DFT results

At the DFT-r2SCAN level, Sn in Cu at 800 K shows a free energy change per solute atom on segregation from the bulk to grain boundaries of -0.583 eV, a lowest site segregation energy ΔE_seg of -1.01 eV and a change in crystal volume due to one solute atom of 10.6 Å3. At the DFT-r2SCAN level, the Re impurity in Ag at T = 500 K shows a free energy change per solute atom on segregation from the bulk to grain boundaries of -0.034 eV, a lowest site segregation energy ΔE_seg of -0.063 eV and a change in crystal volume due to one solute atom of -1.866 Å3.